Simulation summary

We ran PBE on intermetallic CoCu in P-6m2, no. 187 and found that its volume of the unit cell is 23.26 Å³ and its number of formula units Z is 1.

When TcNiSi (technetium nickel silicide) in Pnma, no. 62 is calculated with r2SCAN, the volume of the unit cell is 144.8 Å³ and the number of atoms in the cell is 12.

We ran r2SCAN on Cu6ScO8 in Fm-3m and found that its volume of the unit cell (Z = 4) is 751.2 Å³ and its volume per atom is 12.52 Å³.

When beta-copper(I) gallium oxide is calculated with r2SCAN, the volume of the unit cell is 190.7 Å³, the number of formula units Z is 4 and the volume per atom is 11.92 Å³.

When Zr2CoGe2 in C2/m is calculated with r2SCAN, the volume of the unit cell (20 atoms) is 338.0 Å³.

We ran MS2 on intermetallic Li5Sr2Pd5 in Pmmm, no. 47 and found that its volume of the unit cell (12 atoms) is 214.1 Å³.

We ran WC on Ca2ZnGa in Fm-3m and found that its volume of the unit cell (Z = 4) is 376.5 Å³.

We ran r2SCAN on intermetallic Nb3Cu2 in I4/mmm, no. 139 and found that its volume of the unit cell is 156.4 Å³ and its number of formula units Z is 2.

We ran PET-OMAD-S (machine-learned potential) on Ag2GaAlS4 (silver gallium aluminum sulfide) in I-4, no. 82 and found that its volume of the unit cell (16 atoms) is 333.0 Å³ and its volume per atom is 20.82 Å³.

We ran HSE12 on ZrNbSn2Sb2 (zirconium niobium tin antimonide) in P4mm, no. 99 and found that its volume of the unit cell (Z = 1) is 134.7 Å³ and its volume per atom is 22.46 Å³.

We ran PBEsol on Mg3CdZn2S6 (magnesium cadmium zinc sulfide) in P3m1, no. 156 and found that its volume of the unit cell (12 atoms) is 261.2 Å³.

When 1T-titanium(IV) sulfide is calculated with vdW-DF2, the volume of the unit cell (Z = 1) is 64.27 Å³.

When AgCuF6 in R-3 is calculated with HSE06, the volume of the unit cell (hexagonal axes, 24 atoms) is 309.5 Å³.

We ran vdW-DF3-opt2 on Zn4OTe3 in P-43m, no. 215 and found that its volume of the unit cell (8 atoms) is 186.8 Å³ and its volume per atom is 23.36 Å³.

We ran r2SCAN on SmCu3Fe4O12 in Im-3 and found that its volume of the unit cell (Z = 2) is 389.2 Å³ and its volume per atom is 9.730 Å³.

When SnCuOS in P4/nmm, no. 129 is calculated with r2SCAN+rVV10, the volume of the unit cell is 157.8 Å³ and the number of formula units Z is 2.

We ran r2SCAN on chalcopyrite-type CuPN2 and found that its volume of the unit cell is 152.6 Å³ and its number of formula units Z is 4.

When Nb2CSe2 in C2/m, no. 12 is calculated with rVV10, the volume of the unit cell (10 atoms) is 179.4 Å³ and the volume per atom is 17.94 Å³.

When TlLaHf2S6 (thallium lanthanum hafnium sulfide) in P21/m, no. 11 is calculated with r2SCAN+rVV10, the volume of the unit cell is 461.0 Å³ and the number of formula units Z is 2.

We ran PBEsol on InBiGaAlSb4 in C2 and found that its volume of the unit cell (Z = 2) is 538.1 Å³.

We ran r2SCAN on MgHg2Te3 in Imm2 and found that its volume of the unit cell is 418.8 Å³, its number of formula units Z is 2 and its volume per atom is 34.90 Å³.

When InBaH3 (indium barium hydride) in Pm-3m, no. 221 is calculated with r2SCAN, the volume of the unit cell (5 atoms) is 79.90 Å³.

We ran LDA on HgNa2SiTe4 in I-42m, no. 121 and found that its volume of the unit cell (16 atoms) is 533.1 Å³ and its volume per atom is 33.32 Å³.

When intermetallic MgPd2 in Pnma, no. 62 is calculated with r2SCAN+rVV10, the volume of the unit cell (12 atoms) is 181.1 Å³.

We ran optPBE-vdW on Al2La2TeSe3 in Pm, no. 6 and found that its volume of the unit cell (8 atoms) is 211.6 Å³.

When In5P2As2Sb in Imm2, no. 44 is calculated with PBEsol, the volume of the unit cell is 563.6 Å³, the number of atoms in the cell is 20 and the volume per atom is 28.18 Å³.

When Gd7Cu16ZnO32 (gadolinium copper zinc oxide) in P1, no. 1 is calculated with r2SCAN+U, the volume of the unit cell is 618.2 Å³, the number of atoms in the cell is 56 and the volume per atom is 11.04 Å³.

We ran r2SCAN on ZnSrAsH in R-3m, no. 166 and found that its volume of the unit cell (hexagonal axes, 24 atoms) is 475.8 Å³.

We ran r2SCAN on MoRb2Cl4Br2 in I4/mmm, no. 139 and found that its volume of the unit cell (Z = 2) is 544.3 Å³ and its volume per atom is 30.24 Å³.

When Ni4Sb3Te3 in Pm, no. 6 is calculated with r2SCAN, the volume of the unit cell is 216.8 Å³, the number of atoms in the cell is 10 and the volume per atom is 21.68 Å³.

We ran MACE-MPA-0 (machine-learned potential) on Pb3HfSn2O9 (lead hafnium tin oxide) in Cmmm, no. 65 and found that its volume of the unit cell is 423.8 Å³ and its number of formula units Z is 2.

We ran BEEF-vdW on RuLiO3 (ruthenium lithium oxide) in Pmmm, no. 47 and found that its volume of the unit cell (5 atoms) is 58.58 Å³.